Computed values

AgC6F5 (space group Cmcm, orthorhombic) was studied in r2SCAN+rVV10, where its mean vibrational wavenumber of the Ag sublattice equals 108 cm-1, its mean vibrational wavenumber of the C sublattice equals 896 cm-1 and its mean vibrational wavenumber of the F sublattice equals 361 cm-1. CuBiOS (space group P4/nmm, tetragonal) was studied in r2SCAN meta-GGA, where its mean vibrational wavenumber of the Bi sublattice equals 92 cm-1, its mean vibrational wavenumber of the Cu sublattice equals 90 cm-1, its mean vibrational wavenumber of the O sublattice equals 365 cm-1 and its mean vibrational wavenumber of the S sublattice equals 208 cm-1. Within r2SCAN+rVV10, InMg2CuSe4 (space group Cm, monoclinic) is found to have a mean vibrational wavenumber of the Cu sublattice of 106 cm-1, a mean vibrational wavenumber of the Mg sublattice of 254 cm-1, a mean vibrational wavenumber of the In sublattice of 120 cm-1 and a mean vibrational wavenumber of the Se sublattice of 143 cm-1. Within r2SCAN meta-GGA, PdP2 (space group Pa-3) is found to have a first moment of the normalized phonon density of states of 287 cm-1, a Debye temperature θ_D from the average phonon frequency of 551 K, a widest phononic band gap of 68 cm-1, a ZPE of 53.4 meV per atom and a specific heat capacity at constant volume c_V (T = 298 K) of 0.374 J g⁻¹ K⁻¹. CaAuBi (space group F-43m) was studied in r2SCAN+rVV10, where its mean vibrational wavenumber of the Ca sublattice equals 176 cm-1, its mean vibrational wavenumber of the Au sublattice equals 70 cm-1 and its mean vibrational wavenumber of the Bi sublattice equals 83 cm-1. Within r2SCAN+rVV10, AgHg2BSe4 (space group I-4) is found to have a mean vibrational wavenumber of the Ag sublattice of 80 cm-1, a mean vibrational wavenumber of the Hg sublattice of 55 cm-1, a mean vibrational wavenumber of the B sublattice of 504 cm-1 and a mean vibrational wavenumber of the Se sublattice of 159 cm-1. half-Heusler RuZrTe was studied in r2SCAN meta-GGA, where its mean vibrational wavenumber of the Zr sublattice equals 181 cm-1, its mean vibrational wavenumber of the Ru sublattice equals 174 cm-1 and its mean vibrational wavenumber of the Te sublattice equals 149 cm-1. MgV2O6 (space group C2/c) was studied in r2SCAN meta-GGA, where its mean vibrational wavenumber of the Mg sublattice equals 287 cm-1, its mean vibrational wavenumber of the V sublattice equals 408 cm-1 and its mean vibrational wavenumber of the O sublattice equals 439 cm-1. Within r2SCAN meta-GGA, BaZn2B2O6 (space group P212121, orthorhombic) is found to have a mean vibrational wavenumber of the Ba sublattice of 90 cm-1, a mean vibrational wavenumber of the Zn sublattice of 189 cm-1, a mean vibrational wavenumber of the B sublattice of 893 cm-1 and a mean vibrational wavenumber of the O sublattice of 484 cm-1. Within r2SCAN meta-GGA, AlInMnS4 (space group I-4, tetragonal) is found to have a mean vibrational wavenumber of the Mn sublattice of 161 cm-1, a mean vibrational wavenumber of the In sublattice of 124 cm-1, a mean vibrational wavenumber of the Al sublattice of 326 cm-1 and a mean vibrational wavenumber of the S sublattice of 250 cm-1. Within r2SCAN+rVV10, PrTeCl (space group P4/nmm, tetragonal) is found to have a mean vibrational wavenumber of the Pr sublattice of 104 cm-1, a mean vibrational wavenumber of the Te sublattice of 101 cm-1 and a mean vibrational wavenumber of the Cl sublattice of 191 cm-1. Within r2SCAN+rVV10, As2Se2S (space group C2/m, monoclinic) is found to have a mean vibrational wavenumber of the As sublattice of 139 cm-1, a mean vibrational wavenumber of the Se sublattice of 127 cm-1 and a mean vibrational wavenumber of the S sublattice of 211 cm-1. Within r2SCAN meta-GGA, ScCu3O6 (space group Cmmm, orthorhombic) is found to have a first moment of the normalized phonon density of states of 372 cm-1, a Debye temperature θ_D from the average phonon frequency of 713 K, a widest phononic band gap of 0 cm-1, a ZPE of 69.2 meV per atom and a specific heat capacity at constant volume c_V (T = 298 K) of 0.568 J g⁻¹ K⁻¹. Within r2SCAN+rVV10, C12H2AgCl2N4 (space group P2/c, monoclinic) is found to have a mean vibrational wavenumber of the Ag sublattice of 68 cm-1, a mean vibrational wavenumber of the C sublattice of 837 cm-1, a mean vibrational wavenumber of the N sublattice of 532 cm-1, a mean vibrational wavenumber of the H sublattice of 1664 cm-1 and a mean vibrational wavenumber of the Cl sublattice of 224 cm-1. Within r2SCAN meta-GGA, Ni2ZrSb (space group P63/mmc) is found to have a mean vibrational wavenumber of the Ni sublattice of 162 cm-1, a mean vibrational wavenumber of the Zr sublattice of 152 cm-1 and a mean vibrational wavenumber of the Sb sublattice of 147 cm-1. Within r2SCAN meta-GGA, Al14Mg3O24 (space group Cm, monoclinic) is found to have a mean vibrational wavenumber of the Mg sublattice of 373 cm-1, a mean vibrational wavenumber of the Al sublattice of 440 cm-1 and a mean vibrational wavenumber of the O sublattice of 525 cm-1. Within r2SCAN+U, CrFeMgO4 (space group Imma, orthorhombic) is found to have a mean vibrational wavenumber of the Mg sublattice of 346 cm-1, a mean vibrational wavenumber of the Fe sublattice of 248 cm-1, a mean vibrational wavenumber of the Cr sublattice of 315 cm-1 and a mean vibrational wavenumber of the O sublattice of 463 cm-1. Within r2SCAN meta-GGA, CdZnSi2As4 (space group I-4) is found to have a mean vibrational wavenumber of the Cd sublattice of 108 cm-1, a mean vibrational wavenumber of the Zn sublattice of 140 cm-1, a mean vibrational wavenumber of the Si sublattice of 335 cm-1 and a mean vibrational wavenumber of the As sublattice of 179 cm-1. GaSc3O (space group Cmcm, orthorhombic) was studied in r2SCAN meta-GGA, where its mean vibrational wavenumber of the Sc sublattice equals 218 cm-1, its mean vibrational wavenumber of the Ga sublattice equals 147 cm-1 and its mean vibrational wavenumber of the O sublattice equals 360 cm-1. Within r2SCAN+rVV10, InKBr3 (space group P-3, trigonal) is found to have a mean vibrational wavenumber of the K sublattice of 97 cm-1, a mean vibrational wavenumber of the In sublattice of 118 cm-1 and a mean vibrational wavenumber of the Br sublattice of 92 cm-1. Within r2SCAN meta-GGA, Al2Ca3As4 (space group C2/c, monoclinic) is found to have a mean vibrational wavenumber of the Ca sublattice of 159 cm-1, a mean vibrational wavenumber of the Al sublattice of 288 cm-1 and a mean vibrational wavenumber of the As sublattice of 151 cm-1. TaCu3Se3S (space group R3m, rhombohedral) was studied in r2SCAN meta-GGA, where its mean vibrational wavenumber of the Cu sublattice equals 130 cm-1, its mean vibrational wavenumber of the Ta sublattice equals 162 cm-1, its mean vibrational wavenumber of the Se sublattice equals 164 cm-1 and its mean vibrational wavenumber of the S sublattice equals 280 cm-1. Within r2SCAN meta-GGA, MgZr(PO4)2·4H2O (space group P-1, triclinic) is found to have a mean vibrational wavenumber of the Mg sublattice of 325 cm-1, a mean vibrational wavenumber of the Zr sublattice of 231 cm-1, a mean vibrational wavenumber of the H sublattice of 1682 cm-1, a mean vibrational wavenumber of the P sublattice of 650 cm-1 and a mean vibrational wavenumber of the O sublattice of 471 cm-1. Within r2SCAN meta-GGA, rhombohedral Cr2Se3 is found to have a mean vibrational wavenumber of the Cr sublattice of 212 cm-1 and a mean vibrational wavenumber of the Se sublattice of 154 cm-1. Within r2SCAN+U, CoNaRb2F6 (space group Immm, orthorhombic) is found to have a mean vibrational wavenumber of the Rb sublattice of 89 cm-1, a mean vibrational wavenumber of the Na sublattice of 212 cm-1, a mean vibrational wavenumber of the Co sublattice of 282 cm-1 and a mean vibrational wavenumber of the F sublattice of 252 cm-1. Within r2SCAN meta-GGA, RhGaSr3O6 (space group R-3c, rhombohedral) is found to have a mean vibrational wavenumber of the Sr sublattice of 148 cm-1, a mean vibrational wavenumber of the Ga sublattice of 203 cm-1, a mean vibrational wavenumber of the Rh sublattice of 269 cm-1 and a mean vibrational wavenumber of the O sublattice of 395 cm-1. Within r2SCAN meta-GGA, CsCl-type FeV is found to have a mean vibrational wavenumber of the V sublattice of 229 cm-1 and a mean vibrational wavenumber of the Fe sublattice of 187 cm-1. ZnMg2SeS2 (space group Cmc21, orthorhombic) was studied in r2SCAN meta-GGA, where its mean vibrational wavenumber of the Mg sublattice equals 256 cm-1, its mean vibrational wavenumber of the Zn sublattice equals 144 cm-1, its mean vibrational wavenumber of the Se sublattice equals 149 cm-1 and its mean vibrational wavenumber of the S sublattice equals 244 cm-1. Within r2SCAN meta-GGA, holmium gallium garnet (Ga5Ho3O12) is found to have a mean vibrational wavenumber of the Ho sublattice of 135 cm-1, a mean vibrational wavenumber of the Ga sublattice of 251 cm-1 and a mean vibrational wavenumber of the O sublattice of 464 cm-1. ZrCu2Sr2S5 (space group C2/m, monoclinic) was studied in r2SCAN meta-GGA, where its first moment of the normalized phonon density of states equals 179 cm-1, its Debye temperature θ_D from the average phonon frequency equals 343 K, its widest phononic band gap equals 7 cm-1, its ZPE equals 33.3 meV per atom and its specific heat capacity at constant volume c_V (T = 298 K) equals 0.418 J g⁻¹ K⁻¹. cubic perovskite UKO3 was studied in r2SCAN+U, where its mean vibrational wavenumber of the K sublattice equals 120 cm-1, its mean vibrational wavenumber of the U sublattice equals 161 cm-1 and its mean vibrational wavenumber of the O sublattice equals 314 cm-1. Within r2SCAN meta-GGA, Li2B2S5 (space group Cmcm, orthorhombic) is found to have a mean vibrational wavenumber of the Li sublattice of 261 cm-1, a mean vibrational wavenumber of the B sublattice of 650 cm-1 and a mean vibrational wavenumber of the S sublattice of 259 cm-1.